Simulation summary

| crystal | symmetry | case | functional | volume [Å³ per atom] |
|---|---|---|---|---|
| Al₂GaInN₃P | R3m | 1/1 SL | PBEsol | 14 |